{"compound": "PdIrO₄", "space_group": "I4₁md", "method": "DFT-r2SCAN", "formation energy [eV per atom]": -0.70}
{"compound": "C₁₄H₁₂MnN₂O₆", "space_group": "P2₁/c", "method": "r²SCAN+rVV10", "computed smallest valence-to-conduction band separation at the same k-point [eV]": 1.01}